At the r²SCAN level, Lu4FeMg3 [#123] shows a unit cell volume (8 atoms) of 187.7 Å³.